First-principles data

Calculations on Mg2Cu2AgZn5 [P4/mbm] with r2SCAN yield a ΔE_hull of 76 meV per atom, a cohesion energy of 2.23 eV per atom, an electronic DOS g(EF) of 0.30 per eV per atom, a bare Sommerfeld coefficient of 7.1 mJ/(mol K²) and a mass density of 6.67 g cm⁻³.

In the lab, Ta0.5Nb0.5 (alloy, Im-3m) shows a Sommerfeld coefficient of 6.3 mJ/(mol K²). Calculations on ordered Ta0.5Nb0.5 [#227] with r2SCAN yield a ΔE_hull of 10 meV per atom, a cohesion energy of 7.19 eV per atom, an electronic DOS g(EF) of 1.32 per eV per atom, a bare Sommerfeld coefficient of 3.12 mJ/(mol K²), a mass density of 12.59 g cm⁻³ and a formation enthalpy with spin-orbit coupling of 0.004 eV per atom.

With r2SCAN, we obtain for Zr3CrAl3Ge2 [#189] a ΔE_hull of 102 meV per atom, a cohesion energy of 4.89 eV per atom, an electronic DOS g(EF) of 0.60 per eV per atom, a bare Sommerfeld coefficient of 12.78 mJ/(mol K²) and a mass density of 5.83 g cm⁻³.

With r2SCAN, we obtain for Ba2Pd6AlP [#166] a ΔE_hull of 40 meV per atom, a cohesion energy of 4.34 eV per atom, an electronic DOS g(EF) of 0.10 per eV per atom, a bare Sommerfeld coefficient of 2.4 mJ/(mol K²) and a mass density of 7.62 g cm⁻³.

With r2SCAN+rVV10, we obtain for Ba2GaBiSb [Pmmn] a ΔE_hull of 66 meV per atom, a cohesion energy of 3.49 eV per atom, an electronic DOS g(EF) of 0.43 per eV per atom, a bare Sommerfeld coefficient of 5.05 mJ/(mol K²), a mass density of 5.93 g cm⁻³ and a formation enthalpy with spin-orbit coupling of -0.932 eV per atom.

With r2SCAN, we obtain for Hf6NiP2 [#189] a ΔE_hull of 39 meV per atom, a cohesion energy of 6.33 eV per atom, an electronic DOS g(EF) of 0.63 per eV per atom, a bare Sommerfeld coefficient of 13.41 mJ/(mol K²), a mass density of 12.27 g cm⁻³ and a formation enthalpy with spin-orbit coupling of -0.824 eV per atom.

Calculations on CePtAl4Ge2 [#166] with r2SCAN yield a ΔE_hull of 0.0 meV per atom, a cohesion energy of 4.72 eV per atom, an electronic DOS g(EF) of 0.26 per eV per atom, a bare Sommerfeld coefficient of 4.88 mJ/(mol K²), a mass density of 6.04 g cm⁻³ and a formation enthalpy with spin-orbit coupling of -0.748 eV per atom.

With r2SCAN+rVV10, we obtain for Ba3Pt2Bi7 [#10] a ΔE_hull of 59 meV per atom, a cohesion energy of 3.72 eV per atom, an electronic DOS g(EF) of 0.48 per eV per atom, a bare Sommerfeld coefficient of 13.6 mJ/(mol K²), a mass density of 9.83 g cm⁻³ and a formation enthalpy with spin-orbit coupling of -0.635 eV per atom.

With r2SCAN, we obtain for Nb2MoRu [#123] a ΔE_hull of 14 meV per atom, a cohesion energy of 6.47 eV per atom, an electronic DOS g(EF) of 0.36 per eV per atom, a bare Sommerfeld coefficient of 3.44 mJ/(mol K²) and a mass density of 9.79 g cm⁻³.

With r2SCAN, we obtain for TiNiRuAl [#216] a ΔE_hull of 33 meV per atom, a cohesion energy of 5.53 eV per atom, an electronic DOS g(EF) of 0.50 per eV per atom, a bare Sommerfeld coefficient of 4.76 mJ/(mol K²) and a mass density of 7.34 g cm⁻³.

Calculations on Ti4C2Se [Cmcm] with r2SCAN yield a ΔE_hull of 50 meV per atom, a cohesion energy of 6.20 eV per atom, an electronic DOS g(EF) of 0.59 per eV per atom, a bare Sommerfeld coefficient of 9.80 mJ/(mol K²) and a mass density of 5.41 g cm⁻³.

Calculations on ScHfNi4Ga2 [#187] with r2SCAN yield a ΔE_hull of 10 meV per atom, a cohesion energy of 4.92 eV per atom, an electronic DOS g(EF) of 0.65 per eV per atom, a bare Sommerfeld coefficient of 12.16 mJ/(mol K²), a mass density of 8.74 g cm⁻³ and a formation enthalpy with spin-orbit coupling of -0.590 eV per atom.

With r2SCAN, we obtain for Ni3Rh4 [#71] a ΔE_hull of 39 meV per atom, a cohesion energy of 5.07 eV per atom, an electronic DOS g(EF) of 1.13 per eV per atom, a bare Sommerfeld coefficient of 18.62 mJ/(mol K²) and a mass density of 11 g cm⁻³.

With r2SCAN, we obtain for NbNiAuZn [#99] a ΔE_hull of 35 meV per atom, a cohesion energy of 4.20 eV per atom, an electronic DOS g(EF) of 0.68 per eV per atom, a bare Sommerfeld coefficient of 6.40 mJ/(mol K²), a mass density of 11.74 g cm⁻³ and a formation enthalpy with spin-orbit coupling of -0.217 eV per atom.

With r2SCAN, we obtain for MgZrMn2Ge2 [#99] a ΔE_hull of 70 meV per atom, a cohesion energy of 4.04 eV per atom, an electronic DOS g(EF) of 0.26 per eV per atom, a bare Sommerfeld coefficient of 3.66 mJ/(mol K²) and a mass density of 5.93 g cm⁻³.

Calculations on Hf4GaSiC2 [#187] with r2SCAN yield a ΔE_hull of 85 meV per atom, a cohesion energy of 6.87 eV per atom, an electronic DOS g(EF) of 0.32 per eV per atom, a bare Sommerfeld coefficient of 5.92 mJ/(mol K²), a mass density of 10.96 g cm⁻³ and a formation enthalpy with spin-orbit coupling of -0.846 eV per atom.

With r2SCAN+rVV10, we obtain for ZrI2Br [#63] a ΔE_hull of 6 meV per atom, a cohesion energy of 3.86 eV per atom, an electronic DOS g(EF) of 0.14 per eV per atom, a bare Sommerfeld coefficient of 1.28 mJ/(mol K²), a mass density of 4.91 g cm⁻³ and a formation enthalpy with spin-orbit coupling of -1.252 eV per atom.

Calculations on Ca6Pd3Ag [P21/m] with r2SCAN yield a ΔE_hull of 81 meV per atom, a cohesion energy of 3.22 eV per atom, an electronic DOS g(EF) of 0.53 per eV per atom, a bare Sommerfeld coefficient of 12.6 mJ/(mol K²) and a mass density of 3.97 g cm⁻³.

With r2SCAN, we obtain for TiNiCuGa [#216] a ΔE_hull of 6 meV per atom, a cohesion energy of 4.45 eV per atom, an electronic DOS g(EF) of 0.41 per eV per atom, a bare Sommerfeld coefficient of 3.84 mJ/(mol K²) and a mass density of 7.79 g cm⁻³.

In the lab, UCoSn (P-62m) shows a Sommerfeld coefficient of 60.9 mJ/(mol K²) (Fe2P type). Calculations on UCoSn [#189] with r2SCAN yield a ΔE_hull of 0.0 meV per atom, a cohesion energy of 4.69 eV per atom, an electronic DOS g(EF) of 0.50 per eV per atom, a bare Sommerfeld coefficient of 3.57 mJ/(mol K²), a mass density of 11.71 g cm⁻³ and a formation enthalpy with spin-orbit coupling of -0.222 eV per atom.

Calculations on K2LaPaSe4 [#10] with r2SCAN+rVV10 yield a ΔE_hull of 31 meV per atom, a cohesion energy of 4.78 eV per atom, an electronic DOS g(EF) of 0.34 per eV per atom, a bare Sommerfeld coefficient of 6.48 mJ/(mol K²), a mass density of 5.18 g cm⁻³ and a formation enthalpy with spin-orbit coupling of -1.804 eV per atom.

Calculations on Zr6MnCu [#139] with r2SCAN yield a ΔE_hull of 89 meV per atom, a cohesion energy of 5.15 eV per atom, an electronic DOS g(EF) of 0.83 per eV per atom, a bare Sommerfeld coefficient of 15.60 mJ/(mol K²) and a mass density of 6.74 g cm⁻³.

With r2SCAN+rVV10, we obtain for MnGeON [#129] a ΔE_hull of 349 meV per atom, a cohesion energy of 4.54 eV per atom, an electronic DOS g(EF) of 0.011 per eV per atom, a bare Sommerfeld coefficient of 0.12 mJ/(mol K²) and a mass density of 4.80 g cm⁻³.

Calculations on NiPtAl2 [Fm-3m] with r2SCAN yield a ΔE_hull of 40 meV per atom, a cohesion energy of 5.23 eV per atom, an electronic DOS g(EF) of 0.37 per eV per atom, a bare Sommerfeld coefficient of 3.44 mJ/(mol K²), a mass density of 9.71 g cm⁻³ and a formation enthalpy with spin-orbit coupling of -0.842 eV per atom.